When Bi<sub>24</sub>NbSb<sub>7</sub>Se<sub>48</sub> (P1) is calculated with r²SCAN+rVV10, the cell volume V is 2336 Å³, the number of atoms in the cell is 80 and the volume per atom is 29.20 Å³.
When C<sub>28</sub>H<sub>20</sub>Cl<sub>6</sub>N<sub>4</sub> (P-1) is calculated with r²SCAN+rVV10, the cell volume V is 647.9 Å³ and the number of formula units Z is 1.
We ran optB86b-vdW on ordered RuGe<sub>0.25</sub>Si<sub>0.75</sub> (R3) and found that its cell volume V (hexagonal axes) is 324.6 Å³ and its number of atoms in the cell is 24.
We ran DFT-r2SCAN on CuSbS<sub>2</sub> (Pnma) and found that its cell volume V (16 atoms) is 356.8 Å³.
We ran DFT-HSE06 on Ag<sub>2</sub>CO<sub>3</sub> (P2<sub>1</sub>/m) and found that its cell volume V (Z = 2) is 164.5 Å³.
When In<sub>8</sub>AlAs<sub>9</sub> (Cmc2<sub>1</sub>) is calculated with r²SCAN+rVV10, the cell volume V (72 atoms) is 1975 Å³.
We ran DFT (LDA) on Al4CO4 (I-4) and found that its cell volume V is 207.6 Å³ and its number of atoms in the cell is 18.
We ran MACE-MPA-0 (machine-learned potential) on Ti<sub>6</sub>Nb<sub>4</sub>CoPd (I4/mmm) and found that its cell volume V is 397.9 Å³, its number of atoms in the cell is 24 and its volume per atom is 16.58 Å³.
When Zn<sub>4</sub>STe<sub>3</sub> (P3m1) is calculated with DFT-r2SCAN, the cell volume V is 210.2 Å³ and the number of formula units Z is 1.
We ran MACE-MPA-0 (machine-learned potential) on ordered In<sub>0.5</sub>Ga<sub>0.5</sub>P<sub>0.5</sub>Sb<sub>0.5</sub> (P3m1) and found that its cell volume V (4 atoms) is 112.6 Å³ and its volume per atom is 28.16 Å³.
When Bi4AsPSe3S (Cm) is calculated with DFT-r2SCAN, the cell volume V (20 atoms) is 555.5 Å³.
When LiBa2Ti5O13 (Cm) is calculated with r²SCAN+U, the cell volume V (Z = 2) is 545.2 Å³.
We ran r²SCAN+rVV10 on C<sub>15</sub>H<sub>18</sub>O<sub>4</sub>S (P-1) and found that its cell volume V (Z = 2) is 678.7 Å³ and its volume per atom is 8.930 Å³.
We ran DFT-r2SCAN on Mg2Pt3As (R-3m) and found that its cell volume V (hexagonal axes) is 301.5 Å³ and its number of atoms in the cell is 18.
We ran DFT-r2SCAN on Ga<sub>3</sub>AlSeTe<sub>3</sub>S<sub>2</sub> (Cm) and found that its cell volume V is 554.5 Å³ and its number of formula units Z is 2.
When 3R-MoSSe (R3m) is calculated with PBE+D3(BJ), the cell volume V (hexagonal axes) is 164.9 Å³, the number of atoms in the cell is 9 and the volume per atom is 18.32 Å³.
When Na<sub>2</sub>AuSn<sub>3</sub> (P6<sub>3</sub>/mmc) is calculated with DFT-r2SCAN, the cell volume V is 613.7 Å³ and the number of atoms in the cell is 24.
When FeVO<sub>3</sub> (R3c) is calculated with DFT-PBEsol (remark: doubtful), the cell volume V (hexagonal axes) is 290.1 Å³ and the number of formula units Z is 6.
We ran DFT-r2SCAN on Sc2AuAl3 (Pmm2) and found that its cell volume V (6 atoms) is 110.4 Å³.
We ran MACE-MPA-0 (machine-learned potential) on Sc<sub>2</sub>AsSb (R-3m) and found that its cell volume V (hexagonal axes) is 276.0 Å³ and its number of formula units Z is 3.
When SrZn<sub>3</sub>Ag<sub>2</sub> (P6/mmm) is calculated with DFT-r2SCAN, the cell volume V (6 atoms) is 117.4 Å³.
We ran PET-OMat-S (machine-learned potential) on Cs<sub>3</sub>LaSc<sub>2</sub>S<sub>6</sub> (Cm) and found that its cell volume V is 684.3 Å³ and its number of atoms in the cell is 24.
We ran DFT-r2SCAN on Mn<sub>3</sub>Si (I-4) and found that its cell volume V (Z = 8) is 439.7 Å³.
We ran MACE-MPA-0 (machine-learned potential) on ordered MgH<sub>2</sub>Mo<sub>0.5</sub>W<sub>0.5</sub>O<sub>5</sub> (P1) and found that its cell volume V is 225.8 Å³, its number of atoms in the cell is 18 and its volume per atom is 12.55 Å³.